DFT results

| compound | symmetry | theory | r2SCAN band gap before spin-orbit correction [eV] |
|---|---|---|---|
| Pd3Li2O4 | Immm | DFT-r2SCAN | 0.58 |
| Ba2B2O5 | P21/c | DFT-r2SCAN | 4.62 |
| BiP5O14 | Pnma | DFT-r2SCAN | 6.03 |
| GaLaCaO4 | Pnma | DFT-r2SCAN | 4.07 |